DFT results

| Formula | Symmetry | Functional | Result |
|---|---|---|---|
| monoclinic Sn2Ge6S4TeSe3 | #8 | PBEsol | unit cell volume 708.1 Å³; number of atoms in the cell 32 |
| orthorhombic ordered Sn0.25Si0.25Ge0.5 | #26 | PBEsol | volume of the unit cell 196.6 Å³; number of atoms in the cell 8 |
| hexagonal Si2Ge | #194 | PBEsol | unit cell volume (Z = 2) 95.17 Å³ |
| cubic SiSn | #221 | MACE-MPA-0 (machine-learned potential) | unit cell volume 42.79 Å³; number of formula units Z 1 |